Calculated properties

crystal  space group  case  method  remark  result  lab value
TmLuS3  R3  -  r2SCAN meta-GGA  4f moments left out  net magnetic moment μ 0.00 Bohr magnetons per atom  -
Ba2AgBi  Fm-3m  -  r2SCAN+rVV10  -  bulk modulus 31 GPa  -
Ni2InOF5  I4_1md  -  r2SCAN+U  -  ρ_calc 5.26 g/cc; energy relative to the most stable decomposition products 77 meV per atom  -
KBr3 (potassium tribromide)  Pbca  -  r2SCAN meta-GGA  -  r2SCAN-calculated ε_inf 3.55  -
Nb2Si  I4/mcm  -  anisotropic Eliashberg theory in PBEsol  -  superconducting critical temperature T_c (anisotropic Migdal–Eliashberg) 0.3 K  -
ZnHgSe2  P-4m2  -  PET-OMAD-S (machine-learned potential)  -  bulk modulus 56 GPa  -
TeSe2  C2  -  HSE06 hybrid DFT  -  calculated minimum direct band gap 1.25 eV; calculated band gap in the presence of spin-orbit coupling 1.08 eV  -
WS2 (tungsten disulfide)  -  two-dimensional structure  HSE06 hybrid DFT  -  electron affinity χ 3.49 eV  -
Sc3CBi  Pm-3m  -  r2SCAN meta-GGA  -  net magnetic moment μ 0.00 Bohr magnetons per atom  -
B1 titanium carbide  -  pressure: 6 GPa  r2SCAN meta-GGA  -  electron-phonon resistivity at 300 K 10.7 μΩ cm  TiC (cubic, Fm-3m) at ambient pressure: resistivity = 52.5 μΩ cm
TiNbMo2  Imm2  -  DFT-LDA  -  ΔE_f -0.15 eV/atom  -
WSeBr3  C2/m  -  HSE06 hybrid DFT  -  calculated minimum direct band gap 1.82 eV  -
La3Cu4P4O2  I4/mmm  -  r2SCAN+rVV10, from the Fermi surface  -  direction-averaged plasma frequency 2.71 eV  -
RbAlSi3O8  P1  -  the learned potential PET-MAD, at its own relaxed structure and not DFT's  -  volume V after geometry optimisation with a machine-learned force field 16.17 Å³ per atom; MLIP formation energy (MLIP-relaxed structures) -3.010 eV/atom; ML-potential decomposition energy (negative if stable, all structures relaxed with the same potential) 39 meV per atom  -
SrCd2Si2  I4/mmm  -  r2SCAN meta-GGA  -  ΔE_f -0.25 eV/atom  -
hcp cadmium(10-10) surface  -  thickness t = 7.6 Å  RPBE+D3  -  work function φ 3.91 eV  Cd (P63/mmc): work function = 4 eV (photoelectric)
YNi2B2  I4/mmm  -  r2SCAN meta-GGA  -  volume per atom 11.8 Å³ per atom  -
TaRe  Fd-3m  -  DFT (PBE)  -  bulk modulus 280 GPa  -
KBeSb  P-6m2  -  a fit to the RPA's screening (on r2SCAN's bands)  -  screening wave vector 1.11 Å⁻¹  -
Mg3ZnO4  Pm-3m  (001) biaxial strain, ε_∥ = -3%, ε_⊥ = 0  r2SCAN meta-GGA  doubtful  directionally averaged hole effective mass (harmonic mean) 0.864 m_0  -
MgGeP2 (magnesium germanium phosphide)  P-4m2  -  r2SCAN with independent particles and r2SCAN's gap, where absorption reaches 1 per μm  by direct transitions alone, 0.30 eV above the indirect gap  optical absorption edge taken at α = 1 μm⁻¹ 0.87 eV  -
Cu4BiAs3S4  Pm  +1.6% equibiaxial strain in (001)  SevenNet-l3i5 (machine-learned potential)  -  total energy per atom referenced to zero strain 2.644 meV per atom; mean in-plane stress σ_∥ (positive = tensile) 1.265 GPa  -
TiBrF3  Cmc2_1  -  rev-vdW-DF2  -  calculated energy gap 1.92 eV  -
ZnS2O7 (zinc disulfate)  P-1  -  r2SCAN meta-GGA  -  ρ_calc 3.03 g/cc; energy relative to the most stable decomposition products -52 meV per atom; cohesive energy 4.17 eV/atom  -